Simulation summary

compound	theory	remark	result
F$\bar{4}$3m InAs(100) with an I$\bar{4}$2d CdSnAs$_2$(100) overlayer, lattice match 3	r²SCAN+rVV10 with dielectric-dependent hybrid r²SCAN band edges	not checked against measurements	VBO (CdSnAs$_2$ − InAs) 0.10 eV; CBO (CdSnAs$_2$ − InAs) 0.00 eV
I-42d CuAlS2(101) on Pca21 HfO2(210)	r²SCAN+rVV10 with HSE06 band edges	-	VBO (CuAlS$_2$ − HfO$_2$) 3.11 eV; CBO (CuAlS$_2$ − HfO$_2$) 0.202 eV
Pm$\bar{3}$m CsPbBr$_3$(100) with a P6$_3$/mmc MoTe$_2$(0001) overlayer	r²SCAN+rVV10 with HSE06 band edges	-	VBO (MoTe$_2$ − CsPbBr$_3$) -0.229 eV; CBO (MoTe$_2$ − CsPbBr$_3$) -0.0422 eV
I4/mmm Bi$_2$O$_2$Se(103) with a Fm$\bar{3}$m HgF$_2$(110) overlayer	r²SCAN+rVV10 with HSE06 band edges	-	VBO (HgF$_2$ − Bi$_2$O$_2$Se) -2.10 eV
F-43m CdSe(110) on P-4m2 AlInAs2(112) [zincblende (110)], fit 2	r²SCAN+rVV10	not checked against measurements	VBO (CdSe − AlInAs$_2$) -0.72 eV; CBO (CdSe − AlInAs$_2$) -0.93 eV
Fm-3m PbTe(110) on Pm-3m Rb3AuO(110), fit 2	r²SCAN+rVV10 with HSE06 band edges	-	VBO (PbTe − Rb$_3$AuO) 0.106 eV; CBO (PbTe − Rb$_3$AuO) -0.481 eV
Fm-3m PbS(110) on P2/c InTaO4(110), fit 2	r²SCAN+rVV10 with HSE06 band edges	-	VBO (PbS − InTaO$_4$) 3.15 eV; CBO (PbS − InTaO$_4$) -1.77 eV
R$\bar{3}$ MgPdF$_6$(01$\bar{1}$2) with a P2$_1$ HfZrO$_4$(001) [ferroelectric hafnia (100)] overlayer	r²SCAN+rVV10 with HSE06 band edges	-	VBO (HfZrO$_4$ − MgPdF$_6$) 1.89 eV; CBO (HfZrO$_4$ − MgPdF$_6$) 3.38 eV